Simulation summary

crystal, symmetry, functional, result
ordered RhSb0.75As0.25, "Pm, monoclinic", r2SCAN, mean Bader atomic volume of rhodium 17.1 Å^3; mean Bader atomic volume of antimony 19.3 Å^3; mean Bader atomic volume of arsenic 17.1 Å^3
Li2MgH4, Pbam, r2SCAN, mean Bader atomic volume of lithium 3.6 Å^3; mean Bader atomic volume of magnesium 5.7 Å^3; mean Bader atomic volume of hydrogen 13.2 Å^3
In5Pd2Sc4, "P2/m, monoclinic", r2SCAN, mean Bader atomic volume of scandium 12.1 Å^3; mean Bader atomic volume of palladium 23.4 Å^3; mean Bader atomic volume of indium 27.9 Å^3
As4Sc5Te, "Immm, orthorhombic", r2SCAN, mean Bader atomic volume of scandium 11.3 Å^3; mean Bader atomic volume of arsenic 30.8 Å^3; mean Bader atomic volume of tellurium 34.8 Å^3
Ba2PH, P21/c, r²SCAN+rVV10, mean Bader atomic volume of barium 29.5 Å^3; mean Bader atomic volume of phosphorus 43.0 Å^3; mean Bader atomic volume of hydrogen 14.7 Å^3
C8H8CuN14O4, "P21/c, monoclinic", r²SCAN+rVV10, mean Bader atomic volume of copper 9.9 Å^3; mean Bader atomic volume of carbon 7.0 Å^3; mean Bader atomic volume of oxygen 17.0 Å^3; mean Bader atomic volume of nitrogen 13.4 Å^3; mean Bader atomic volume of hydrogen 3.8 Å^3
C10H11N3O2, "P-1, triclinic", r²SCAN+rVV10, mean Bader atomic volume of carbon 9.3 Å^3; mean Bader atomic volume of hydrogen 6.3 Å^3; mean Bader atomic volume of oxygen 16.4 Å^3; mean Bader atomic volume of nitrogen 14.0 Å^3
yttrium oxytelluride, "Fddd, orthorhombic", r2SCAN, mean Bader atomic volume of yttrium 13.7 Å^3; mean Bader atomic volume of oxygen 14.0 Å^3; mean Bader atomic volume of tellurium 39.1 Å^3